DFT results

formula & space group & method & result \\
\hline
LiLu(CN$_2$)$_2$ & No. 60 & DFT (r2SCAN) & m$_h$* (∥ a) 1.1 m0; b-axis hole effective mass 1.5 m0; m$_h$* (∥ c) 1.6 m0 \\
NH$_4$CuPO$_4$·H$_2$O & No. 14 & r2SCAN+rVV10 & b-axis hole effective mass 12 m0 \\
TlEr$_2$Cu$_3$S$_5$ & No. 63 & DFT (r2SCAN) & m$_h$* (∥ c) 1.3 m0; m$_h$* (∥ a) 1.9 m0; b-axis hole effective mass 2.2 m0 \\
Ag$_2$NiF$_8$ & No. 14 & r2SCAN+U & b-axis hole effective mass 2.9 m0; effective hole mass along a direction 11° from the a axis 6.9 m0; effective hole mass along a direction tilted 11° from the normal to the a–b plane 31 m0 \\
K$_2$Y$_2$SnS$_6$ & No. 12 & r2SCAN+rVV10 & b-axis hole effective mass 0.59 m0; m$_h$* (∥ a) 1.6 m0; hole effective mass perpendicular to the ab plane 23 m0 \\
YPaN$_2$Te & No. 107 & DFT (r2SCAN) & effective hole mass parallel to the ab plane 0.35 m0; m$_h$* (∥ c) 1.0 m0 \\
CuFeP$_2$O$_7$ & No. 1 & r2SCAN+U & hole eff. mass (5° from c) 10 m0; hole effective mass at 14° from the a* axis 24 m0 \\
TlCeAgS$_3$ & No. 63 & r2SCAN+rVV10 & m$_h$* (∥ a) 1.4 m0; m$_h$* (∥ c) 1.5 m0; b-axis hole effective mass 2.2 m0 \\
Mn$_6$OF$_{11}$ & No. 5 & r2SCAN+U & hole effective mass along a direction 4° from [101] 3.5 m0; b-axis hole effective mass 6.6 m0; hole effective mass along a direction 17° from [10$\bar{1}$] 10 m0 \\
Al$_3$RhS$_6$ & No. 148 & DFT (r2SCAN) & effective hole mass parallel to the ab plane 2.5 m0; m$_h$* (∥ c) 3.5 m0 \\
RbB5O6(OH)4·2H2O & Aea2 & r2SCAN+rVV10 & m$_h$* (∥ a) 15 m0; b-axis hole effective mass 20 m0; m$_h$* (∥ c) 20 m0 \\
Na$_2$Er$_2$B$_2$TeO$_{10}$ & No. 14 & DFT (r2SCAN) & effective hole mass along a direction 3° from the a axis 6.2 m0; b-axis hole effective mass 32 m0; effective hole mass along a direction tilted 3° from the normal to the a–b plane 43 m0 \\